Crystal  Symmetry  Theory  Result
cubic cesium iodide CsI  Fm-3m, cubic  r2SCAN+rVV10  unit cell volume (8 atoms) 452.0 Å³
trigonal In3AsSb2  P3m1, trigonal  GGA-PBE  unit cell volume 205.2 Å³; number of formula units Z 1
monoclinic sodium lithium plutonium sulfide Na3LiPu2S6  C2/m, monoclinic  r²SCAN  cell volume 535.2 Å³; number of formula units Z 2
monoclinic niobium cobalt boride NbCo2B  P21/c, monoclinic  GGA-PBEsol  volume of the conventional unit cell 167.4 Å³; number of formula units Z 4
Ni3PtGe2Si2  Pm  GGA-PBE  conventional cell volume 110.4 Å³; number of atoms in the cell 8; volume per atom 13.80 Å³
rhombohedral sodium yttrium silver bromide Na2YAgBr6  R3, rhombohedral  GGA-PBEsol  unit cell volume (hexagonal axes, 30 atoms) 923.6 Å³; volume per atom 30.79 Å³
monoclinic lanthanum yttrium iron silicide La2YFe3Si6  C2/m, monoclinic  r2SCAN+SOC  unit cell volume 419.8 Å³; number of atoms in the cell 24
Ti2MnFe  P4/mmm  r²SCAN  volume of the unit cell (4 atoms) 55.28 Å³